Computed values

PET-OMat, harmonic, at constant volume, on a structure that the potential relaxed and DFT didn't gives Zr₂CrAg in P4/nmm a MLIP harmonic C_V(298 K) of 94.8 J/(mol K). PET-OMat, harmonic, at constant volume, on a structure that the potential relaxed and DFT didn't gives TbTiVN₄ in Pna2₁ a MLIP harmonic C_V(298 K) of 127.4 J/(mol K). a learned potential, harmonic, at constant volume, without any electrons' part, on a structure that the potential relaxed and DFT didn't gives Ba6V4SeS15 in R3c a MLIP harmonic C_V(298 K) of 585 J/(mol K). a learned potential, harmonic, at constant volume, without any electrons' part, on a structure that the potential relaxed and DFT didn't gives zinc difluoride (ZnF₂) in Pa-3 a MLIP harmonic C_V(298 K) of 63.9 J/(mol K). In experiments on ZnF2 (P42/mnm), the heat capacity is 65.7 J/(mol K) (298 K). PET-OMat, harmonic, at constant volume, on a structure that the potential relaxed and DFT didn't gives BaIr₂O₅ in Imma a MLIP harmonic C_V(298 K) of 159.2 J/(mol K). a learned potential, harmonic, at constant volume, without any electrons' part, on a structure that the potential relaxed and DFT didn't gives YCdGa₃ in I-4m2 (element: Y) a MLIP harmonic C_V(298 K) of 120.0 J/(mol K). PET-OMat, harmonic, at constant volume, on a structure that the potential relaxed and DFT didn't predicts that BaRh₂SiS₆ in C2 has a MLIP harmonic C_V(298 K) of 220 J/(mol K). a learned potential, harmonic, at constant volume, on a structure that the potential relaxed and DFT didn't gives Ba6Sc2Al4O15 in Cc a MLIP harmonic C_V(298 K) of 526 J/(mol K). a learned potential, harmonic, at constant volume, without any electrons' part, on a structure that the potential relaxed and DFT didn't predicts that LiNi₄Si in Cmmm (element: Ni) has a MLIP harmonic C_V(298 K) of 128.4 J/(mol K). PET-MAD, harmonic, at constant volume, on a structure that the potential relaxed and DFT didn't predicts that Y2TaO5 in C2/m has a MLIP harmonic C_V(298 K) of 158.4 J/(mol K). PET-MAD, harmonic, at constant volume, on a structure that the potential relaxed and DFT didn't predicts that BaTaAg in Pmmn has a MLIP harmonic C_V(298 K) of 73.5 J/(mol K). PET-MAD, harmonic, at constant volume, on a structure that the potential relaxed and DFT didn't gives Ag4NiTe4 in P-1 a MLIP harmonic C_V(298 K) of 219.6 J/(mol K). PET-MAD, harmonic, at constant volume, on a structure that the potential relaxed and DFT didn't predicts that Sc2InN2 in Pmmn has a MLIP harmonic C_V(298 K) of 100.0 J/(mol K). PET-MAD, harmonic, at constant volume, on a structure that the potential relaxed and DFT didn't predicts that CaNb₆Ga in Cmcm has a MLIP harmonic C_V(298 K) of 192.8 J/(mol K). PET-MAD, harmonic, at constant volume, on a structure that the potential relaxed and DFT didn't predicts that CuInO in P3 has a MLIP harmonic C_V(298 K) of 65.1 J/(mol K). a learned potential, harmonic, at constant volume, without any electrons' part, on a structure that the potential relaxed and DFT didn't predicts that SrMg3In in P4/nmm has a MLIP harmonic C_V(298 K) of 119.0 J/(mol K). PET-MAD, harmonic, at constant volume, on a structure that the potential relaxed and DFT didn't predicts that Al₂HfS₅ in I-4m2 has a MLIP harmonic C_V(298 K) of 174.4 J/(mol K). a learned potential, harmonic, at constant volume, without any electrons' part, on a structure that the potential relaxed and DFT didn't predicts that Sr₂GdCu₂TaO₈ in I4/mcm has a MLIP harmonic C_V(298 K) of 284 J/(mol K). PET-OMat, harmonic, at constant volume, on a structure that the potential relaxed and DFT didn't gives Ba2NiPdO5 in P-1 a MLIP harmonic C_V(298 K) of 185.4 J/(mol K). a learned potential, harmonic, at constant volume, without any electrons' part, on a structure that the potential relaxed and DFT didn't gives NbCr₄C₃ in R-3m a MLIP harmonic C_V(298 K) of 147.2 J/(mol K). PET-OMat, harmonic, at constant volume, on a structure that the potential relaxed and DFT didn't predicts that YMgFe₂ in Pmma has a MLIP harmonic C_V(298 K) of 93.6 J/(mol K). PET-OMat, harmonic, at constant volume, on a structure that the potential relaxed and DFT didn't gives MoNi₄P in P2₁/m a MLIP harmonic C_V(298 K) of 135.6 J/(mol K). PET-OMat, harmonic, at constant volume, on a structure that the potential relaxed and DFT didn't gives Cu₃SnO₅ in P2₁ a MLIP harmonic C_V(298 K) of 181.8 J/(mol K). PET-OMat, harmonic, at constant volume, on a structure that the potential relaxed and DFT didn't predicts that Al₂TiTe₅ in C2/m has a MLIP harmonic C_V(298 K) of 188.8 J/(mol K). a learned potential, harmonic, at constant volume, without any electrons' part, on a structure that the potential relaxed and DFT didn't predicts that Ca₃As₂F₄ in C222₁ has a MLIP harmonic C_V(298 K) of 201.6 J/(mol K). PET-MAD, harmonic, at constant volume, on a structure that the potential relaxed and DFT didn't predicts that YCu3Ge2 in P4/nmm has a MLIP harmonic C_V(298 K) of 141.6 J/(mol K). a learned potential, harmonic, at constant volume, without any electrons' part, on a structure that the potential relaxed and DFT didn't predicts that Ba₃AsP₂ in P-62m has a MLIP harmonic C_V(298 K) of 142.8 J/(mol K). PET-MAD, harmonic, at constant volume, on a structure that the potential relaxed and DFT didn't predicts that Li6TiSi in P4/nmm has a MLIP harmonic C_V(298 K) of 175.2 J/(mol K). PET-MAD, harmonic, at constant volume, on a structure that the potential relaxed and DFT didn't gives Pt₂Ge₃ in P6₃/mmc a MLIP harmonic C_V(298 K) of 120.0 J/(mol K). PET-OMat, harmonic, at constant volume, on a structure that the potential relaxed and DFT didn't predicts that Ba₃Ni₂O₅ in Cmcm has a MLIP harmonic C_V(298 K) of 220 J/(mol K). a learned potential, harmonic, at constant volume, without any electrons' part, on a structure that the potential relaxed and DFT didn't predicts that copper(I) phosphate (Cu₃PO₄) in P-3m1 has a MLIP harmonic C_V(298 K) of 148.0 J/(mol K). a learned potential, harmonic, at constant volume, without any electrons' part, on a structure that the potential relaxed and DFT didn't predicts that BaCo₂N₂ in I4/mcm has a MLIP harmonic C_V(298 K) of 99.0 J/(mol K).